First-principles data

Compound; Symmetry; Case; Theory; Remark; Result
CdZn3Se4; P-4m2; interstitial Se; r2SCAN+rVV10 with HSE06 band edges; -; "zero phonon line (electron capture at charge +1) 1.88 eV; relaxation energy (electron capture at charge +1) 0.23 eV; mean phonon energy (electron capture at charge +1) 26 meV; lower bound on the Huang Rhys factor (electron capture at charge +1) 8.9; classical barrier to nonradiative capture (electron capture at charge +1) 2.95 eV; emission peak if radiative (electron capture at charge +1) 1.65 eV"
ordered SrRu₂GeAs₀.₅P₀.₅; Amm2; +2% equibiaxial strain in (100); DFT-HSE06; -; lowest optical phonon at the zone centre (negative if imaginary) 102.8 cm⁻¹
film of Pd₂Si(101̄0) on BaB₂Se₆(001); -; -; r2SCAN+rVV10; -; "shortest distance across 2.46 Å; interface dipole 0.0556 eV"
RbSnP; R3m; -; HLE17; -; electron effective mass 0.18 electron masses
Cu₂HgSnSe₂S₂; Fmm2; -; r2SCAN + spin-orbit coupling; The undoped crystal's own electrons and holes change the coefficient by 10 μV/K or more up to 10¹⁹ per cm³ at 300 K, up to 10²⁰ at 600 K and up to 10²⁰ at 900 K, and the second set's often at heavier doping and lower temperature too. Those values, of which some even have their sign reversed, hang on the gap, and on giving electrons and holes the same relaxation time. r2SCAN usually makes a gap too narrow. HSE06 gives these bands a gap of 0.54 eV; "undoped conductivity over relaxation time (300 K) 0.39 ×10¹⁸ per Ω m s; undoped conductivity over relaxation time (600 K) 1.7 ×10¹⁸ per Ω m s; undoped conductivity over relaxation time (900 K) 3.6 ×10¹⁸ per Ω m s"
MgZrNi₂Sb₂; I4̄2d; -; DFT-r2SCAN; -; "shear modulus 71.0 GPa; Young's modulus 176 GPa; Poisson ratio 0.24; density 7.05 g/cm³; hydrostatic bulk modulus 112 GPa; universal anisotropy index 0.02"
CuO; P4₂/mmc; chromium substituting for copper, 1 of 16 replaced; HSE12s; -; "net spin moment of the cell 3 μB; largest spin moment on one atom 3.127 μB"
Ba2SrSO6; Fm-3m; -; DD-r2SCANH; -; calculated band gap 6.67 eV